Computed values

compound & symmetry & theory & result \\
\hline
orthorhombic Zn$_3$H$_2$Cl$_4$ & No. 21 & DFT-r2SCAN & cell volume (18 atoms) 394.9 Å³ \\
tetragonal Mo$_2$NiSi$_2$ & No. 127 & DFT-HSE06 & volume of the conventional unit cell 131.0 Å³; number of atoms in the cell 10 \\
Cd2SiAs2Br2 & P-4m2 & r2SCAN+rVV10 & volume of the unit cell (Z = 1) 191.7 Å³ \\
Pd6In3Hf2Ga & Cmmm & DFT-PBEsol & cell volume 407.4 Å³; number of atoms in the cell 24 \\
trigonal K$_4$Li$_3$Be$_3$(BF$_4$)F$_{12}$ & No. 143 & r2SCAN+rVV10 & unit cell volume (Z = 1) 367.7 Å³ \\
tetragonal V$_4$Al$_3$ & No. 139 & DFT-r2SCAN & cell volume (14 atoms) 198.6 Å³ \\
monoclinic Ba$_7$CaPb$_{16}$ & No. 6 & DFT-r2SCAN & cell volume V 905.8 Å³; number of formula units Z 1 \\
B2 ruthenium aluminide & - & MACE-MPA-0 (a learned potential that was trained on PBE), at its own relaxed structure and not DFT's & unit cell volume (Z = 1) 27.26 Å³ \\
CeMg2Si2-type BaPd$_2$As$_2$ & - & DFT-r2SCAN & volume of the unit cell (Z = 1) 111.6 Å³ \\
cubic LiTi$_2$Pd & No. 225 & DFT-PBE & cell volume V 253.0 Å³; number of atoms in the cell 16 \\
rhombohedral Nb$_4$Ru & No. 166 & DFT-HSE06 & unit-cell volume (hexagonal axes) 251.0 Å³; number of formula units Z 3 \\
MgMn2Pd3 & Pmmm & DFT-r2SCAN & unit cell volume 90.48 Å³; number of atoms in the cell 6 \\
trigonal Mg$_4$TiSiO$_8$ & No. 156 & DFT-r2SCAN & unit-cell volume 151.6 Å³; number of atoms in the cell 14; volume per atom 10.83 Å³ \\
RbInO2 & R-3m & DFT-r2SCAN & cell volume (hexagonal axes, 12 atoms) 187.1 Å³ \\
MoReTe4 & R3m & rev-vdW-DF2 & unit cell volume (hexagonal axes, 18 atoms) 463.0 Å³; volume per atom 25.72 Å³ \\
tetragonal BaSnO$_2$S & No. 123 & r2SCAN+D3(BJ) & unit-cell volume 88.25 Å³; number of atoms in the cell 5 \\
monoclinic Au$_2$Cu$_2$In & No. 12 & DFT-PBEsol & unit-cell volume 155.4 Å³; number of atoms in the cell 10 \\
vacancy-ordered double perovskite cesium hexabromopalladate(IV) & - & HSEsol & unit-cell volume (36 atoms) 1200 Å³ \\
monoclinic IrNi$_3$Ge$_2$Si$_2$ & No. 6 & MS2 & volume of the unit cell 104.6 Å³; number of atoms in the cell 8; volume per atom 13.07 Å³ \\
cubic selenium & No. 221 & PBE+D3(BJ) & conventional cell volume (1 atom) 21.69 Å³ \\
C40 vanadium disilicide & No. 181 & HSE06+D3 & volume of the conventional unit cell (Z = 3) 106.2 Å³; volume per atom 11.80 Å³ \\
Ruddlesden-Popper Sr$_2$HfO$_4$ & No. 139 & DFT-PBEsol & conventional cell volume 210.5 Å³; number of atoms in the cell 14 \\
tetragonal In$_2$SbTe & No. 123 & TM & volume of the unit cell 111.7 Å³; number of formula units Z 1 \\
tetragonal ZrPd$_2$Cu & No. 139 & DFT-HSE06 & volume of the unit cell 124.2 Å³; number of atoms in the cell 8 \\